When Ti₃VO₈ (titanium vanadium oxide) (space group Immm) is calculated with PET-OMat-S (machine-learned potential), the unit-cell volume is 254.8 Å³ and the number of formula units Z is 2.